We ran r²SCAN on TlCuHfS3 (Cmcm) and found that its average LO phonon energy is 26 meV.
When Ba2Cd2As3 (C2/m) is calculated with r2SCAN+rVV10 and r2SCAN, the average LO phonon energy is 20 meV.
When RbLuSe2 (R-3m) is calculated with r2SCAN+rVV10 and r2SCAN, the average LO phonon energy is 24 meV.
When TlDyS2 (R-3m) is calculated with r2SCAN+rVV10 and r2SCAN, the average LO phonon energy is 28 meV.
When Ba3YSb3 (C2/c) is calculated with r2SCAN+rVV10 and r2SCAN, the average LO phonon energy is 17 meV.
We ran r2SCAN+rVV10 and r2SCAN on ordered MgTe0.8S0.2 (I-4m2) and found that its average LO phonon energy is 39 meV.
When NZP-type CsZr2(PO4)3 is calculated with r²SCAN, the average LO phonon energy is 72 meV.
We ran r2SCAN+rVV10 and r2SCAN on MgCd2ZnSe4 (I-4) and found that its average LO phonon energy is 28 meV.